Simulation summary

At the HSE level, the Ba2TiS4 (001) surface in Pnma, No. 62 (outermost layer Ba, subsurface 2 S, from the bulk band edges) shows a surface ionization energy of 5.15 eV.
According to r²SCAN, the β-RuP4 (11-2) surface in P-1, No. 2 (outermost layer P, subsurface P, 2 P, P, P and 3 Ru, from the bulk band edges) has a surface ionization energy of 5.74 eV.
At the HSE level, the ZnBeS2 (110) surface in Pna21, No. 33 (outermost layer Zn, subsurface S, from the bulk band edges) shows a surface ionization energy of 6.85 eV.
At the r²SCAN level, the (10-1) surface of CuPt2S4 in P2/m (ending in S over Pt2S2, from the bulk band edges) shows a surface ionization energy of 5.98 eV.
At the r²SCAN level, the half-Heusler TiIrSb (110) surface in F-43m, No. 216 (outermost layer TiIrSb, subsurface TiIrSb, from the bulk band edges) shows a surface ionization energy of 4.55 eV.
According to r²SCAN, the Nd4Ti3O12 (0001) surface in R-3, No. 148 (remark: 4f levels left out) has a surface ionization energy of 5.88 eV.
According to HSE, the InCrF6 (11-20) surface in R-3, No. 148 (outermost layer F, subsurface F and F, from the bulk band edges) has a surface ionization energy of 10.39 eV.
At the HSE level, the CuPt-type InGaAs2 (11-20) surface (outermost layer InGaAs2, subsurface InGaAs2, from the bulk band edges) shows a surface ionization energy of 5.09 eV.
According to r²SCAN, the LuBiO3 (010) surface in Pnma, No. 62 (outermost layer half a layer of BiO, subsurface O, from the bulk band edges) has a surface ionization energy of 4.93 eV.
At the r2SCAN+rVV10 level, the (110) surface of CdPo in F-43m shows a surface ionization energy of 5.05 eV.
At the r²SCAN level, the BaSeO3 (10-1) surface in P21/m, No. 11 (outermost layer Se, subsurface 2 O, from the bulk band edges) shows a surface ionization energy of 6.04 eV.
According to HSE, the Ag2GaAlTe4 (110) surface in I-4, No. 82 (outermost layer Te, subsurface AgAl, from the bulk band edges) has a surface ionization energy of 5.54 eV.
At the r²SCAN level, the (011) surface of CdAsP in I212121 (ending in half a plane of Cd over As, from the bulk band edges) shows a surface ionization energy of 4.26 eV.
At the r2SCAN+rVV10 level, the Hg2Zn2TeS3 (101) surface in C2, No. 5 shows a surface ionization energy of 5.85 eV.
At the LDA level, a 2D sheet of MgCl2 (ε_biax = -0.5% in plane) shows an ionization potential of 8.30 eV.
According to r2SCAN+U, the Sr2FeSbO6 (001) surface in I4/m, No. 87 (outermost layer Sr2O2, subsurface FeSbO4, from the bulk band edges) has a surface ionization energy of 3.85 eV.
According to HSE, the Mg2TeSe (101) surface in I-42d, No. 122 (outermost layer half a layer of Te, subsurface Mg, from the bulk band edges) has a surface ionization energy of 6.63 eV.
At the HSE12s level, the BaVAs2O8 (100) surface in C2/m, No. 12 (t_film = 4.1 Å) (remark: doubtful: this k-mesh is coarse for a metal) shows a surface ionization energy of 7.46 eV.
According to r2SCAN+U, a (100)-oriented surface of MoO(SO4) in P-1, No. 2 (outermost layer S, subsurface O, from the bulk band edges) has a surface ionization energy of 5.97 eV.
According to HSE, the (010) surface of Y2ScN3 in Immm (ending in Y2ScN3 over Y2ScN3, from the bulk band edges) has a surface ionization energy of 3.75 eV.
According to GGA-PBEsol, the BiGaO3 (001) surface in P21/c, No. 14 (t_film = 11.3 Å) has a surface ionization energy of 5.81 eV.
According to HISS, the BaVSn2F8 (010) surface in P-1, No. 2 (t_film = 11.0 Å) has a surface ionization energy of 5.07 eV.
According to r²SCAN, the MgZrN2 (10-14) surface in R-3m, No. 166 has a surface ionization energy of 4.19 eV.
At the r²SCAN level, the K2Ti2O5 (001) surface in C2/m, No. 12 shows a surface ionization energy of 5.31 eV.